hybrid DFT (HSE06) gives Zn vacancy in ZnAl2S4 (Fd-3m) (remark: further charges may be stable) a charge-state transition level (-2/+2) referenced to the VBM of 1.02 eV and a charge-state transition level (-2/+2) under the CBM of 2.41 eV.
r²SCAN+SOC gives RhPd (P4/mmm) a N(E) within ~0.2 eV of E_F of 1.623 states/eV per atom.
mBEEF predicts that AlPOSe₃ (#1) has an E_f of -1.0 eV atom⁻¹.
DFT (r2SCAN) gives Ra₄Re₆O₁₉ (#197) an E_f of -2.2 eV atom⁻¹.
HSEsol gives tetradymite-type Sb₂Te₂Se a Debye temperature of 173 K.
PET-MAD-S 1.6+D3(BJ) (machine-learned potential) gives BiAsTe₂S (#10) a frequency of the lowest Γ-point optical mode (negative values denote imaginary frequencies) of -61.45 cm-1.
DFT (LDA) gives La₃CoSn (#221) (-1.6% isotropic strain within the (111) plane) an average volume per atom of 27 Å³ per atom.
DFT (r2SCAN) gives the CaCu5-type YCu₅(20-21) surface (#191) a γ_surf of 1.6 J/m2.
DFT (r2SCAN) predicts that crystalline MoNbN2 on amorphous ZrO2 (remark: a learned potential made the glass) has a metal work function after separation from the dielectric of 3.170 eV and a work of separation with slabs frozen at the interface geometry of 2.185 J/m2.
DFT (r2SCAN) gives Y₃CuGeSe₇ (#173) (temp. 300 K) a median mean free path of heat carriers of 26 nm, a median group velocity of heat-carrying phonons of 2.2 km/s and a median phonon lifetime (heat-carrying modes) of 10 ps.
DFT (r2SCAN) predicts that CaZnF₄ (#88) has an E(VB) − E(VB−1) of 0.00 eV.
DFT (r2SCAN) gives ScZr₅N₄ (#12) an ω_p of 3.15 eV, a root mean square (RMS) electron velocity on the Fermi surface of 3.74 ×10⁵ m/s, a λ × ρ_0 of 20.2 ×10⁻¹⁶ Ω m², a smallest intraband plasma frequency of 2.12 eV, an ω_p,max of 4.31 eV and a ρλ along the most favorable axis of 11.4 ×10⁻¹⁶ Ω m².
DD-r²SCANH predicts that ZrTiHfS₆ (#8) has a calculated band-gap energy of 1.3 eV.
HSE06+SOC gives Cd2Si2AsP3 (C2) a 900 K thermoelectric power (TEP) without doping of -346 μV/K.
r²SCAN+U gives MgV2SiO8 (I-42d) an E_f of -2.6 eV atom⁻¹.
r²SCAN+rVV10 predicts that rhombohedral MoS₂(0001) on a hexagonal K₃Bi(0001) substrate has an interfacial work of separation of 0.45 J/m2, a shortest film–substrate distance of 3.13 angstrom and an interface dipole (ID) of 2.28 eV.